Simulation summary

Within r²SCAN, NiSi(001)/Si(001) junction with La replacing Ni at the interface (1.12×10¹⁴ per cm²) (remark: another sort of site lies lower; the contact is strongly strained; an idealized interface; this method failed its lab check) is found to have an energy relative to the main interface site (in place of Si, in the interior of NiSi) of 3.75 eV.
Within HSE06, interstitial H in MgZnSe2 [Pna2_1] is found to have a transition level above valence band (+1/-1) of 1.81 eV and a transition level below conduction band (+1/-1) of 1.31 eV.
TbFeC2 [Amm2] was studied in r²SCAN, where its field gradient Vzz (Fe) equals -4.14 ×10²¹ V/m², its field gradient's asymmetry (Fe) equals 0.44, its field gradient Vzz (C) equals 2.18 ×10²¹ V/m² and its field gradient's asymmetry (C) equals 0.55.
B on Zr's site in monoclinic ZrO2 [P21/c] (in the growth that favours it most) was studied in r2SCAN with HSE06 band edges, where its formation energy with Fermi level at valence band top (charge +2) equals 1.56 eV, its formation energy with Fermi level at valence band top (charge 0) equals 3.04 eV and its formation energy with Fermi level at valence band top (charge -1) equals 4.08 eV.
Within PBEsol, BaCoC2O6 [R-3m] (spins alternating (0001) planes) is found to have a net moment of 0.0 μB per atom.
MnFe5Cd4 [P4/mmm] (on the lattice of MnFe5Ga4) was studied in OFR2, where its density of states within about 0.2 eV of the Fermi level equals 0.646 states/eV per atom, its spin polarisation near the Fermi level equals -31.73 % and its largest spin moment on one atom equals 2.216 μB.
Within r2SCAN+rVV10, hexagonal YCu5(10-10) on cubic Ge(111), fit 2 is found to have a shortest distance across of 2.36 Å and an interface dipole of -1.17 eV.
Bi6MgNb3O18 [P1] was studied in r2SCAN shifted to the HSE06 gap, where its computed onset above band gap equals 0.18 eV, its onset of direct absorption at 10 per μm equals 4.59 eV, its direct absorption at 589 nm equals 5.7 per μm and its efficiency of an ideal solar cell 0.5 μm thick by direct absorption equals 22.2 %.
Within r²SCAN, Ba2Ga3Al4Si [P-4m2] is found to have a reflectance (450 nm) of 62 %, a reflectance (550 nm) of 60 %, a reflectance (633 nm) of 57 % and a reflectance (650 nm) of 56 %.
ScIrAl [Cmcm] was studied in r²SCAN, where its phonon-limited resistivity at 300 K along the best direction equals 15.66 μΩ cm, its ratio of the highest to the lowest resistivity by direction equals 3.91, its phonon-limited resistivity at 77 K by Ziman's formula in r2SCAN equals 4.95 μΩ cm, its rise of the phonon-limited resistivity with temperature at 300 K in r2SCAN equals 0.363 % per K, its Drude lifetime of the electrons at 300 K in r2SCAN equals 8.0 fs and its plasma energy in r2SCAN equals 4.53 eV.
Tl12Ti5O16 [I23] was studied in r²SCAN, where its volume equals 24 Å³ per atom.
C12H18IN [P21] was studied in r2SCAN+rVV10, where its energy of formation equals -0.1 eV per atom.
Within r²SCAN, MgBe2S3 [Cc] is found to have a rms displacement along one axis at 298 K (Mg) of 0.098 Å, a rms displacement along one axis at 298 K (Be) of 0.094 Å and a rms displacement along one axis at 298 K (S) of 0.083 Å.
Ti2CrCoRh2Al2 [P-4m2] was studied in r²SCAN, where its resistivity times mean free path along worst axis equals 119 ×10⁻¹⁶ Ω m² and its spin polarisation of current equals -98 %.
Within r2SCAN+rVV10, KTl2TaSe4 [I-42m] is found to have a hole mass (in the ab plane) of 0.50 m_e and a hole mass (along c) of 1.3 m_e.
Within r²SCAN, Nb3MoMn8Sn4 [Pm-3m] is found to have a bulk modulus of 114 GPa.
Within r²SCAN, NdCo2Al8 [Pbam] is found to have a states at the Fermi level per eV per atom of its element (Nd 5d) of 0.61, a states at the Fermi level per eV per atom of its element (Co 3d) of 0.64 and a states at the Fermi level per eV per atom of its element (Al 3p) of 0.19.
BeCdGe2As4 [I-4] was studied in HSE06, where its computed smallest direct gap equals 1.125 eV.
Within r²SCAN, La2YC6 [C2/m] is found to have a daylight through a 10 nm film of 86 %, a width of hyperbolic range of 0.00 eV and a mean interband ε2 from 800 to 2500 nm of 4.8.
A neutral Cu-on-Mg antisite in SrMgCu2Si2 [P-3m1] (24-atom cell, from the pure elements) was studied in HSE06 (remark: doubtful: it includes the strain energy of another functional's geometry), where its defect formation energy equals 0.7 eV.
ScAs on AlGaN2(000-1) was studied in r²SCAN, where its interface energy equals 1.10 J/m².
Within r²SCAN, Li2NpTiS4 [P2/m] is found to have a computed least direct gap of 0.27 eV and a computed band gap with spin-orbit coupling of 0.14 eV.
Within r2SCAN+rVV10 with HSE06 band edges, the cubic TaN(100)/tetragonal SrHBr(001) interface (remark: this method failed a lab check: a barrier's change between two metals on one substrate) is found to have an electron barrier of 0.71 eV and a hole barrier of 4.07 eV.
Within r²SCAN, La2PdGe [Amm2] is found to have an interband ε2 (0.5 eV) of 43, an interband ε2 (0.75 eV) of 44, an interband ε2 (1 eV) of 32, an interband ε2 (1.25 eV) of 30, an interband ε2 (1.5 eV) of 22 and an interband ε2 (2 eV) of 15.